Computed values

crystal; space group; method; result; lab value
Re2W2MnCo3Cs8N14; P1; HSE06; calculated minimum direct band gap 2.09 eV; -
C26H36N2O6P2; P-1; HSE06; "calculated minimum direct band gap 5.60 eV; calculated band gap with SOC 5.56 eV"; -
Cr2LiNaN4; I-4; HSE06; calculated minimum direct band gap 0.31 eV; -
TcCoCl6; C2/m; HSE06; calculated minimum direct band gap 2.97 eV; -
BiMg2VO6; Cmcm; r2SCAN; "calculated minimum direct band gap 3.76 eV; calculated band gap with SOC 3.42 eV"; -
Li2InIO6; R3; HSE06; "calculated minimum direct band gap 3.62 eV; calculated band gap with SOC 3.47 eV; calculated minimum direct band gap with spin-orbit coupling 3.62 eV"; -
BaBi2Nb2O9; Cmc21; r2SCAN; "calculated minimum direct band gap 2.71 eV; calculated band gap with SOC 2.71 eV"; BaBi2Nb2O9 (tetragonal, I4/mmm): band gap 3.3 eV
TiAgF6; P-1; r²SCAN+U+rVV10; calculated minimum direct band gap 1.07 eV; -